{"formula": "S4O11", "sg": "P1", "case": "gap: G0W0", "xc": "the Bethe-Salpeter equation (on r2SCAN's bands, from G0W0's gap)", "computed first bright exciton energy (based on the G0W0 gap) [eV]": 5.65}
{"formula": "Rb(AsF3)(BF4)", "sg": "P1", "case": "gap: G0W0", "xc": "the Bethe-Salpeter equation (on r2SCAN's bands, from G0W0's gap)", "computed first bright exciton energy (based on the G0W0 gap) [eV]": 7.97}
{"formula": "Na3PO2S2", "sg": "Cmc21", "case": "gap: G0W0", "xc": "the Bethe-Salpeter equation (on r2SCAN's bands, from G0W0's gap)", "computed first bright exciton energy (based on the G0W0 gap) [eV]": 4.63}